Simulation summary

With r2SCAN, we obtain for Ir4Mo2Ni3 (C2/m) an average Bader volume of Mo of 12.0 Å^3, an average Bader volume of Ni of 10.4 Å^3 and an average Bader volume of Ir of 16.1 Å^3.
With HSE06, we obtain for FrNp2O7 (P2/m) a theoretical band gap of 0.49 eV.
Calculations on Na2Sr7Al6F34 (C2/m) with r2SCAN yield a formation energy relative to the convex hull of 0.0 meV atom⁻¹, an atomization energy per atom of 5.34 eV atom⁻¹ and a D_calc of 3.96 g cm⁻³.
With r²SCAN with hybrid band edges, we obtain for a GaN channel with an AlNdO3 dielectric (remark: a learned potential made the glass; this method failed a lab check: barrier for electrons; 4f levels left out) an Ec(AlNdO3) - Ec(GaN) of 2.082 eV.
With r2SCAN, we obtain for Ag4AuIn (C2/m) a DOS at the Fermi level (SOC included) of 0.28 per eV per atom.
With r2SCAN, we obtain for Cs3O8Ta (I-42m) a no of 1.656 and a refractive index for light polarized along the c axis of 1.669.
With SevenNet-0 (machine-learned potential), we obtain for O5SbTa (P4/n) an elastic constant C44 of 41.83 GPa, a maximum phonon frequency at Γ (simulation cell) of 893.3 1/cm, a VRH Poisson's ratio of 0.199, a polycrystalline longitudinal sound velocity of 4.214 km/s, a transverse wave speed cT in a polycrystalline solid of 2.582 km/s and a θD from elastic constants of 352.3 K.
With r2SCAN, we obtain for B4Rh4Th (P42/nmc) a B 2p PDOS per atom integrated over occupied states of 2.4 and a band center ε_2p − EF of occupied B states of -4.58 eV.